DFT results

Q: What does DFT-r2SCAN give for FeSeS (Pmn21) (at 600 K)?
A: The lattice thermal conductivity is 12 W/(m K), the isotopically pure lattice thermal conductivity is 13 W/(m K), the lattice thermal conductivity in 100 nm grains is 9.2 W/(m K), the lattice thermal diffusivity is 4.7 mm²/s, the isochoric heat capacity is 2.67 MJ/(m³ K) and the heat capacity weighted anharmonic linewidth percent of frequency is 0.60.

Task: estimate the DFT-r2SCAN result for Cu substituting for Fe in FePtNi2 (P4/mmm) (1 in 8).
Answer: density of states within about 0.4 eV of the Fermi level 0.568 states/eV per atom, spin polarisation near the Fermi level -53.83 %, net spin moment of the cell 38.48 μB and largest spin moment on one atom 3.363 μB

Task: estimate the DFT-HSE06 result for Hf<sub>4</sub>CN<sub>3</sub> (P-3m1, No. 164) (in the Nb<sub>4</sub>CN<sub>3</sub> lattice).
Answer: computed band gap 0.00 eV

Task: estimate the r2SCAN+rVV10 result for Pa<sub>2</sub>ThTe<sub>2</sub> (I4/mmm, No. 139).
Answer: energy of formation -0.63 eV/atom

Q: What does DFT-r2SCAN give for BeWB (P-6m2, No. 187)?
A: The shear modulus is 225 GPa and the Young's modulus is 534 GPa.

Q: What does r2SCAN+U give for MnCsP<sub>4</sub>O<sub>12</sub> (P2<sub>1</sub>, No. 4)?
A: The shear modulus is 23.5 GPa, the Young's modulus is 57.9 GPa, the Poisson ratio is 0.23, the density is 3.22 g/cm³, the hydrostatic bulk modulus is 34.4 GPa and the universal anisotropy index is 0.75.

Task: estimate the DFT-r2SCAN result for CaIrZnGa (C2/m).
Answer: nearest neighbours (Ir–Ga) 2.49 Å, nearest neighbours (Ir–Zn) 2.56 Å and nearest neighbours (Ca–Ga) 3.01 Å

Q: What does r2SCAN+rVV10 with HSE06 band edges give for N on Se's site in K2AgAs3Se6 (P21/c) (site 4e at 0.22 0.09 0.92, in the growth that favours it most)?
A: The formation energy with Fermi level in mid gap is 2.36 eV.

Task: estimate the DFT-r2SCAN result for Ga<sub>2</sub>InLa (P4/mmm, No. 123).
Answer: energy of formation -0.50 eV/atom

Task: estimate the DFT-r2SCAN result for Ag<sub>2</sub>CaF<sub>8</sub> (I422, No. 97) (remark: signs depend on the cell's orientation).
Answer: piezoelectric strain coefficient (d14) -1.7 pC/N

Q: What does r2SCAN+rVV10 give for ZrPd<sub>2</sub>Te<sub>3</sub> (P2<sub>1</sub>/m, No. 11)?
A: The exfoliation energy is 26.5 meV/Å², the exfoliation energy is 102 meV/atom, the layer states at Fermi level is 0.78 per eV per atom, the layer work function is 5.21 eV and the layer thickness between outermost nuclei is 3.97 Å.

Q: What does r2SCAN+rVV10 give for F-43m CdTe(110) on C2/c SrAl4O7(001)?
A: The shortest distance across is 2.17 Å and the interface dipole is -1.14 eV.